First-principles data

According to DFT (r2SCAN), Ba2InSbO6 (space group Fm-3m) (no spin) has a density of 7.08 g/cm³ and a cohesive energy of 5.02 eV/atom. Experimentally, Ba2InSbO6 (tetragonal) has a density of 7.33 g/cm³.
According to DFT (r2SCAN), Tl4BaV2O8 (space group P42/mnm) has a density of 6.67 g/cm³, an energy above competing phases of 39 meV/atom and a cohesive energy of 4.89 eV/atom.
According to DFT-PBEsol, Ag1 Ni1 (space group I4$_{1}$/amd, No. 141) has a density of 10.27 g/cm³, a mean distance to the nearest neighbour of 2.661 Å, a lattice constant a of 3.764 Å, a lattice constant c of 7.606 Å and a mean distance from the Ag site to its 12 nearest neighbours of 2.671 Å.
According to DFT (r2SCAN), Ag1 F4 Li1 (space group C2/m, No. 12) has a density of 4.32 g/cm³, an energy above competing phases of 10 meV/atom and a cohesive energy of 3.21 eV/atom.
At the DFT (r2SCAN) level, La1 S3 U1 (space group Pnma, No. 62) shows a density of 6.53 g/cm³, an energy above competing phases of -10 meV/atom, a cohesive energy of 5.89 eV/atom and a states at Fermi level of 0.16 per eV per atom.
According to DFT (r2SCAN), KLi(N3)2 (space group C2/c) has a density of 1.82 g/cm³ and a cohesive energy of 4.06 eV/atom.
At the r²SCAN+U level, Mn2 O6 U1 (space group P312, No. 149) shows a density of 6.82 g/cm³ and an energy above competing phases of 90 meV/atom.
At the DFT (r2SCAN) level, Ca1 O5 Si1 Sn1 (space group P$\bar{1}$, No. 2) shows a density of 4.53 g/cm³, an energy above competing phases of -3 meV/atom and a cohesive energy of 5.78 eV/atom. Measurements on Ca1 O5 Si1 Sn1 (malayaite, C2/c) find a density of 4.3 g/cm³.